Simulation summary

Crystal, Space group, Case, Method, Result
gamma-gallium selenide, -, "Cl-on-Se substitution (ClSe), 3a site at (0, 0, 0.48)", r²SCAN+rVV10 with HSE06 band edges, "ZPL position for hole capture by a center of charge -1 0.98 eV; lattice relaxation energy for hole capture by the -1 charge state 0.63 eV; ⟨ħω⟩ (h⁺ capture, initial q = -1) 10 meV; lower-bound Huang-Rhys factor for capture of a hole by the defect with charge -1 66.3; crossing-point barrier for nonradiative multiphonon hole capture by the center in charge state -1 0.05 eV"
Bi2O2(SO3), P1, -, r²SCAN + spin-orbit coupling, intrinsic σ/τ at 900 K 3.7e-05 ×10¹⁸ per Ω m s